First-principles data

formula & symmetry & functional & volume of the unit cell [Å³] & number of formula units Z & volume per atom [Å³] \\
\hline
trigonal CaGaSnH & P3m1 & GGA-PBEsol & 78.38 & 1 & 19.60 \\